Simulation summary

Within r2SCAN+rVV10, Li2Sr2Ca2Ge2Te4Se3 (R-3m, rhombohedral) is found to have a conventional cell volume (hexagonal axes) of 1236 Å³, a number of atoms in the cell of 45 and a volume per atom of 27.46 Å³. Y3Fe2Au (P4/mmm, tetragonal) was studied in PBEsol (remark: doubtful: the cell's symmetry or starting geometry may have kept it from a lower structure), where its conventional cell volume (6 atoms) equals 122.2 Å³. LiFe6P4 (P-6m2) was studied in r²SCAN, where its conventional cell volume equals 130.9 Å³, its number of formula units Z equals 1 and its volume per atom equals 11.90 Å³. Ti2RuGe2 (P4/mbm) was studied in HSE06, where its conventional cell volume (Z = 2) equals 152.5 Å³. NiAs-type TiS was studied in MS-PBEl, where its conventional cell volume equals 59.45 Å³ and its number of atoms in the cell equals 4. Hf3Nb3Au2 (R32, rhombohedral) was studied in r2SCAN+rVV10, where its conventional cell volume (hexagonal axes, 24 atoms) equals 448.0 Å³. Cd4SSe3 (P3m1, trigonal) was studied in r2SCAN+D3(BJ), where its conventional cell volume equals 220.2 Å³ and its number of formula units Z equals 1. Within PBEsol, VWC2 (P4/mmm, tetragonal) is found to have a conventional cell volume of 38.33 Å³ and a number of formula units Z of 1. Within r2SCAN+rVV10, Rb4SiSe4 (P42/nmc, tetragonal) is found to have a conventional cell volume of 627.3 Å³, a number of formula units Z of 2 and a volume per atom of 34.85 Å³. Within PET-OMat-S (machine-learned potential), LaMn2SiN (Cmcm, orthorhombic) is found to have a conventional cell volume of 294.3 Å³ and a number of formula units Z of 4. Ba2OS (R-3m, rhombohedral) was studied in r²SCAN, where its conventional cell volume (hexagonal axes) equals 319.0 Å³ and its number of formula units Z equals 3. Within r²SCAN, Ni2Be6Si (I41/amd, tetragonal) is found to have a conventional cell volume of 304.6 Å³, a number of formula units Z of 4 and a volume per atom of 8.460 Å³.